## Mg$_{3}$WO$_{6}$ in R-3, rhombohedral, $\mathrm{Mg_{i}}$
r2SCAN with HSE06 band edges results
remark: further charges may be stable
PL band width W(300 K) for hole capture by the +1 state: 0.71 eV